[PBEsol] W₅Cu [C2/m]: lowest optical phonon frequency at Γ (imaginary shown as negative) = -40.32 cm^-1
[r2SCAN] TaPt2 [I4/mmm]: lowest optical phonon frequency at Γ (imaginary shown as negative) = 108.4 cm^-1
[PET-OMat-S (machine-learned potential)] NaGdSe2 [R-3m], -1.6% biaxial strain in the (0001) plane: lowest optical phonon frequency at Γ (imaginary shown as negative) = 105.2 cm^-1
[r2SCAN] TiBiSe2 [P-6m2]: lowest optical phonon frequency at Γ (imaginary shown as negative) = 38.18 cm^-1
[PET-OMAD-S (machine-learned potential)] pyrite-type SiO₂ [Pa3̄], at 3 gigapascals: lowest optical phonon frequency at Γ (imaginary shown as negative) = 326.4 cm^-1
[PBEsol] chalcopyrite CuGaS₂ [I4̄2d], biaxial ε∥ = +0.75%, (001) plane: lowest optical phonon frequency at Γ (imaginary shown as negative) = 83.05 cm^-1
[MACE-MPA-0 (machine-learned potential)] MgFeNi₂C [P4/mmm], -1.5% axial strain in the [100] direction: lowest optical phonon frequency at Γ (imaginary shown as negative) = 100.2 cm^-1
[r2SCAN+D3(BJ)] gray As [R-3m], -1% uniaxial strain along [11-20]: lowest optical phonon frequency at Γ (imaginary shown as negative) = 186.4 cm^-1
[PBEsol] InAlP2 [R3m], +1% biaxial strain in the (11-20) plane: lowest optical phonon frequency at Γ (imaginary shown as negative) = 47.15 cm^-1
[BEEF-vdW] TlBiS2 [R3m], on the lattice of TlBiSe2: lowest optical phonon frequency at Γ (imaginary shown as negative) = 20.26 cm^-1
[PBEsol] Ag₂CaPbBr₆ [R3], keeping the Na₂CaPbBr₆ lattice: lowest optical phonon frequency at Γ (imaginary shown as negative) = 22.94 cm^-1
[r2SCAN] Ca₂InCuP₂ [P6̄m2]: lowest optical phonon frequency at Γ (imaginary shown as negative) = -168.5 cm^-1